DFT results

| compound | space group | method | result |
|---|---|---|---|
| MgHg7Te8 | P-4m2, No. 115 | r2SCAN+rVV10 | volume of the unit cell 553.3 Å³; number of formula units Z 1 |
| MgCd7SeTe7 | Pmm2, No. 25 | SevenNet-0 (machine-learned potential) | unit cell volume 563.1 Å³; number of formula units Z 1 |
| TaNb2V3Mn6 | Cmmm, No. 65 | MACE-MPA-0 (machine-learned potential) | unit cell volume (Z = 2) 316.3 Å³ |
| YZr2Te3 | P63/mmc, No. 194 | r2SCAN+rVV10 | unit cell volume (12 atoms) 305.5 Å³; volume per atom 25.46 Å³ |
| Ba2N | R-3m, No. 166 | r2SCAN+D3(BJ) | cell volume V (hexagonal axes) 312.6 Å³; number of atoms in the cell 9 |
| BaHg | Pm-3m, No. 221 | DFT (PBE) | volume of the unit cell (2 atoms) 74.32 Å³ |
| Ce2UN4 | Pbam, No. 55 | r2SCAN meta-GGA | unit cell volume (14 atoms) 216.0 Å³ |
| alpha-AlPO4 | - | CHGNet 0.3.0+D3(BJ) (machine-learned potential) | cell volume V (Z = 3) 230.6 Å³ |
| TaHf2Mo3Al2 | C2, No. 5 | SevenNet-l3i5 (machine-learned potential) | unit-cell volume (Z = 2) 277.5 Å³ |
| CH2N4 | P1, No. 1 | rev-vdW-DF2 | cell volume V 72.88 Å³; number of formula units Z 1; volume per atom 10.41 Å³ |
| MnFeCo3PtNi2 | P2/m, No. 10 | r2SCAN meta-GGA | unit cell volume (Z = 1) 95.25 Å³ |
| HfRhPdZn | I-4m2 | HSE06 hybrid DFT | volume of the conventional unit cell (8 atoms) 124.3 Å³ |